Simulation summary

Tl2Mn2(SO4)3 (P213) was studied in r²SCAN+U+rVV10, where its unit cell volume equals 1045 Å³, its number of formula units Z equals 4 and its volume per atom equals 13.75 Å³.

cubic perovskite O₃PbV was studied in MACE-MPA-0 (machine-learned potential), where its unit cell volume (Z = 1) equals 61.88 Å³.

Within r²SCAN+SOC, Al₃Ga₂InSb₆ (#156) is found to have a unit cell volume (12 atoms) of 361.9 Å³.

Within r²SCAN+U, Cr₂CsO₈Sn (#12) is found to have a unit cell volume of 419.5 Å³ and a number of formula units Z of 2.

Al₂O₇Si₂ (#227) was studied in PBEsol, where its unit cell volume equals 733.2 Å³, its number of formula units Z equals 8 and its volume per atom equals 8.332 Å³.

BiGaO₄ (#65) was studied in HISS, where its unit cell volume equals 136.0 Å³ and its number of atoms in the cell equals 12.

Within MS-B86bl, AlLiS₂ (#122) is found to have a unit cell volume (16 atoms) of 325.8 Å³.

InGaPAs (P3m1) was studied in PBE, where its unit cell volume equals 100.4 Å³ and its number of formula units Z equals 1.

Ti3FeBe3Si2 (P-62m) was studied in PBE, where its unit cell volume (9 atoms) equals 112.3 Å³.

Within r2SCAN, F₄Li₂Ni (#74) is found to have a unit cell volume of 282.0 Å³, a number of formula units Z of 4 and a volume per atom of 10.07 Å³.

Within r²SCAN+rVV10, 21R-CSi (#160) is found to have a unit cell volume (hexagonal axes, 42 atoms) of 432.8 Å³.

Within r2SCAN, AlMnZr (#194) is found to have a unit cell volume (Z = 2) of 107.1 Å³.